First-principles data

AsCHf3 [Cmcm]
functional: r2SCAN
density: 12.52 g/cm³
energy above competing phases: -32 meV/atom
cohesive energy: 6.94 eV/atom
states at Fermi level: 0.36 per eV per atom

CaSiF6 [Fm-3m]
functional: PBEsol
remark: doubtful
hole mass (harmonic mean over directions): 4.676 m_e

CsAs4F13 [I-4]
functional: r2SCAN
bulk modulus: 16 GPa

PuSbSe4Tl2 [P2/m]
functional: r²SCAN+rVV10
energy above hull: 6 meV/atom
cohesive energy: 3.64 eV/atom
density: 7.77 g/cm³
formation energy with spin-orbit coupling: -0.838 eV/atom

Ba2Au4Ga3Sb [P-4m2], 121Sb Mössbauer spectrum
functional: r2SCAN
isomer shift against InSb (Sb): -0.62 mm/s
quadrupole coupling (Sb): 5.55 mm/s
field gradient Vzz (Sb): -12.7 ×10²¹ V/m²
field gradient's asymmetry (Sb): 0.00

K2PdBr2Cl4 [I4/mmm]
functional: r²SCAN+rVV10
energy of formation: -1.34 eV per atom

InS2Sc [R-3m], Sc_i defect, optimal growth conditions for forming the defect
functional: r²SCAN with HSE06 band edges
remark: further charges may be stable
formation energy with Fermi level in mid gap: 2.33 eV

rhombohedral Fe-I boracite (Fe3B7O13I)
functional: HSE06
computed least direct gap: 4.08 eV
computed band gap with spin-orbit coupling: 4.04 eV

C11H14BrKN4O2Pt [C2/m]
functional: r²SCAN+rVV10
mean Bader charge (K): 0.85 e
mean Bader charge (Pt): 0.65 e
mean Bader charge (C): 0.54 e
mean Bader charge (O): -1.16 e
mean Bader charge (N): -1.33 e
mean Bader charge (H): 0.07 e

AsB3N2 [P3m1], 8 GPa
functional: r2SCAN
density of states within about 0.2 eV of the Fermi level: 0.076 states/eV per atom
Drude plasma energy (mean over directions): 3.350 eV
Drude plasma energy (in the basal plane): 3.656 eV
Drude plasma energy (along c): 2.633 eV
resistivity times mean free path, ρλ (mean over directions): 30.22 10⁻¹⁶ Ω m²
resistivity times mean free path, ρλ (in the basal plane): 26.13 10⁻¹⁶ Ω m²

MoSe2Te6W3 [P-6m2]
functional: r²SCAN+rVV10
energy above hull: 41 meV/atom
cohesive energy: 4.55 eV/atom
density: 8.94 g/cm³
formation energy with spin-orbit coupling: -0.222 eV/atom

Sr2Zr3O8 [C2/m]
functional: r2SCAN
highest phonon frequency: 673 cm-1
highest longitudinal phonon frequency at gamma: 669 cm-1
mean phonon frequency: 329 cm-1
Debye temperature of the mean phonon frequency: 631 K
widest phonon gap: 0 cm-1
zero point energy: 61.2 meV/atom

Fe4NiPd4 (001) surface [I4/mmm], 7.2 Å slab
functional: HISS
remark: doubtful: the run may have ended in a false, metastable or unconverged electronic or spin state
work function: 4.09 eV

Bi2KRbSn2 [P3m1], Te_Bi defect (site 2 of 2), 1 of 8 replaced
functional: r2SCAN
remark: doubtful
substitution energy: -0.22 eV

NiAs-type magnesium telluride
functional: PBEsol
lowest optical phonon at the zone centre (negative if imaginary): 93.52 cm⁻¹
mean electronic relative permittivity: 9.070
long-wavelength refractive index (mean over directions): 3.012

In_Si at the GaP/Si(001) heterointerface, at a coverage of 1.69 × 10¹⁴ atoms cm⁻²
functional: r2SCAN
segregation energy (from the interior of Si): -0.82 eV